Calculated properties

With r2SCAN+rVV10, we obtain for amorphous Ta50Bi30Ti12Nb8 oxide (remark: a learned potential made the glass) a S_vib(300 K) of 2.67 k_B per atom and a ZPE of 66.5 meV atom⁻¹.

With r2SCAN+rVV10, we obtain for amorphous Si80Al20 oxide (remark: a learned potential made the glass) a S_vib(300 K) of 1.70 k_B per atom and a ZPE of 102 meV atom⁻¹.

Calculations on a-Fe₆₈B₁₆Ni₁₀Mo₄Si₂ with r²SCAN (remark: a learned potential made the glass) yield a S_vib(300 K) of 3.13 k_B per atom and a ZPE of 46.1 meV atom⁻¹.

Calculations on non-crystalline S₆₉As₂₄Sb₇ with r2SCAN+rVV10 (remark: a learned potential made the glass) yield a S_vib(300 K) of 4.11 k_B per atom and a ZPE of 37.7 meV atom⁻¹.

With r2SCAN+rVV10, we obtain for non-crystalline Si₀.₃₆C₀.₄₃H₀.₂₁ (mass density 2.476 g cm⁻³) (remark: a learned potential made the glass) a S_vib(300 K) of 1.038 k_B per atom and a ZPE of 142 meV atom⁻¹.

With r2SCAN+rVV10, we obtain for amorphous C65H21Si14 at 1.864 g/cm³ (remark: a learned potential made the glass) a S_vib(300 K) of 0.959 k_B per atom and a ZPE of 172 meV atom⁻¹.

With r2SCAN+rVV10, we obtain for amorphous Zn70In30 oxide (remark: a learned potential made the glass) a S_vib(300 K) of 2.83 k_B per atom and a ZPE of 57.6 meV atom⁻¹.

With r2SCAN+rVV10, we obtain for non-crystalline TiO₂-La₂O₃-ZrO₂ (molar ratio 89.5:5.3:5.3) (remark: a learned potential made the glass) a S_vib(300 K) of 2.13 k_B per atom and a ZPE of 72.9 meV atom⁻¹.

With r2SCAN+rVV10, we obtain for non-crystalline Ta₂O₅-Nb₂O₅-La₂O₃ (molar ratio 60:23:17) (remark: a learned potential made the glass) a S_vib(300 K) of 2.55 k_B per atom and a ZPE of 69.0 meV atom⁻¹.

With r2SCAN+rVV10, we obtain for non-crystalline Si₀.₈₃B₀.₁₇O₁.₂₅N₀.₄₄ (remark: a learned potential made the glass) a S_vib(300 K) of 1.47 k_B per atom and a ZPE of 111 meV atom⁻¹.

Calculations on non-crystalline SiO₂-Al₂O₃ (molar ratio 78:22) with r2SCAN+rVV10 (remark: a learned potential made the glass) yield a S_vib(300 K) of 1.71 k_B per atom and a ZPE of 100 meV atom⁻¹.

Calculations on amorphous Zr37La31Al25Si7 oxide with r2SCAN+rVV10 (remark: a learned potential made the glass) yield a S_vib(300 K) of 2.35 k_B per atom and a ZPE of 70.7 meV atom⁻¹.